r²SCAN run on SiN1.333 glass, substitutional As impurity at the N site, mean of the individual site values (remark: the same calculation in HSE06 failed its lab check in oxides; a learned potential made the glass) finished: transition level above valence band (+1/0) = -0.03 eV, transition level above valence band (0/-1) = 2.46 eV
r²SCAN run on ScCoGe [P4/nmm] finished: formation energy = -0.6 eV per atom
r2SCAN+rVV10 run on MnSnSe4 [P2/m] finished: bulk modulus = 33 GPa
r²SCAN run on GaAl2As3 [Cc] finished: electron mass (along b) = 0.34 m_e, electron mass (at 19° from the normal to the bc plane) = 0.34 m_e, electron mass (at 19° from c) = 0.39 m_e
r2SCAN + spin-orbit coupling run on Bi3SbO7 [P-1], CB electrons finished: Seebeck coefficient at 900 K (doping 1e+18 per cm³) = -698 μV/K, Seebeck coefficient at 900 K (doping 1e+19 per cm³) = -500 μV/K, Seebeck coefficient at 900 K (doping 1e+20 per cm³) = -303 μV/K, Seebeck coefficient at 900 K (doping 1e+21 per cm³) = -119 μV/K
GGA-PBEsol run on thortveitite-type In2Si2O7, under uniaxial strain of +1% in the [001] direction finished: energy relative to the unstrained cell = 0.541 meV/atom, uniaxial stress, positive in tension = 1.455 GPa
r²SCAN run on Hf2Fe3Al [P63/mmc] finished: sizes of spin moments (with spin-orbit coupling, Fe) = 2.21 μB
HSE06 + spin-orbit coupling run on Rb2Pd3S4 [Fmmm], CB electrons finished: highest power factor over relaxation time (300 K) = 21 ×10¹⁰ W/(m K² s), highest power factor over relaxation time (600 K) = 40 ×10¹⁰ W/(m K² s), highest power factor over relaxation time (900 K) = 46 ×10¹⁰ W/(m K² s)